Calculated properties

amorphous La2Hf2O7, interstitial Ag, mean over sites by hybrid DFT (HSE06) (remark: this method missed its lab check; a learned potential made the glass) => Et − EV, vertical transition 0 → -1 4.72 eV, vertical CTL (0 → -1) depth from the CBM 0.61 eV, Et − EV, vertical transition -1 → 0 2.36 eV, vertical CTL (-1 → 0) depth from the CBM 2.97 eV
Na3HoSc2Se6 [C2/m] by hybrid DFT (HSE06) (remark: 4f levels left out) => theoretical Eg 2.35 eV
TaB2–AlN(000-1) interface by r2SCAN with HSE06 band edges (remark: this method failed its lab check) => barrier height ΦBn 2.69 eV, barrier height ΦBp 2.92 eV
Sn5Po6 [C2/m] by r2SCAN+rVV10 => volume 34.2 Å3/atom
KTbS2 [R-3m], vacancy on the S sublattice by DD-RSH-CAM (remark: further charges may be stable; 4f levels left out) => double donor level (+1/+2) above Ev 2.53 eV, double donor level (+1/+2) below Ec 1.42 eV, donor level (0/+1) above Ev 3.37 eV, donor ionization energy (0/+1) 0.58 eV
K3LiSi4 [Pnma] by DFT (r2SCAN) => energy above hull (E_hull) 4 meV/atom, cohesive energy per atom 3.02 eV per atom, ρ 1.72 g/cm3
Th3B2C3 [P2/m] by DFT (r2SCAN) (remark: metallic, and in good metals electrons carry most of the heat) => electronic heat conductivity λe at room temperature by the Wiedemann–Franz–Lorenz law 15 W/mK, ratio of bulk modulus to shear modulus 1.55, vl 4.92 km/s, vt 2.90 km/s, average sound velocity 3.21 km/s, Debye temperature θD 378 K, minimum phonon thermal conductivity 0.93 W/mK
Na2TlGaSe4 [I-42m] by r2SCAN+rVV10 => ΔE(VB1–VB2) 0.28 eV
Sr4Mn3O10 [I4/mmm] by r2SCAN+U => VB1–VB2 splitting in the spin channel of the VBM 0.02 eV
LiTi2O4 [C2/m] by r2SCAN+U => principal component of the electric field gradient at the lithium site -0.119 ×10²¹ V/m², electric field gradient asymmetry η at the lithium nucleus 0.97, modulus of the lithium nuclear quadrupole coupling e²Qq/h 0.115 MHz, highest Li NQR frequency 0.066 MHz
Ca2BiScO6 [P2_1/c] by DFT (r2SCAN) => Debye velocity vD 4.23 km/s, maximum sound velocity over all directions 7.05 km/s, minimum sound velocity over all directions 3.55 km/s, acoustic impedance Z (polycrystal) 37.5 MRayl, minimum lattice thermal conductivity at room temperature (Cahill model) 1.20 W/mK
Ra2MnWO6 [Fm-3m] by r2SCAN+U => m*_DOS (electrons) 3.2 m₀, Nc at room temperature 1.4e+20 per cm³, energy offset of the next same-spin conduction band 0.31 eV, effective mass of a hole (m*h) 8.1 m₀, effective hole mass for density of states calculations 18 m₀, valence-band effective DOS at room temperature 1.8e+21 per cm³
Ti2NbMo [F-43m] by DFT (r2SCAN) => E_f -0.04 eV per atom
Ba3Ca2Au3 [Cmcm] by DFT (r2SCAN) => density of states at the Fermi level with spin-orbit coupling 0.85 per eV per atom
Cu2Ga2SeS3 [C2], at 600 kelvin by DFT (r2SCAN) => 3rd-order/2nd-order force ratio in percent for thermal displacements with classical statistics 29, four-phonon percentage of the total scattering rate of heat-carrying phonons 21, Wigner coherence term as a percentage of total κL 5
Y2O3 [Ia-3], Cu migration by the interstitial mechanism, bixbyite, charge +1 by hybrid DFT (HSE06) (remark: The test that the top is a first-order saddle didn't settle) => three-dimensional migration energy 0.79 eV